Simulation summary

Calculations on rhombohedral Bi (R-3m) with PET-OMat-S (machine-learned potential) yield a cell volume (hexagonal axes) of 220.0 Å³, a number of atoms in the cell of 6 and a volume per atom of 36.66 Å³. Calculations on Hf7SnO16 (P1) with DFT (r2SCAN) yield a unit cell volume of 278.2 Å³ and a number of formula units Z of 1. With DFT-PBEsol, we obtain for AgCd2AlS4 (I-42m) a cell volume V of 362.2 Å³, a number of formula units Z of 2 and a volume per atom of 22.64 Å³. Calculations on Ti2HfMoSe8 (Cm) with rVV10 yield a unit cell volume of 554.0 Å³, a number of formula units Z of 2 and a volume per atom of 23.08 Å³.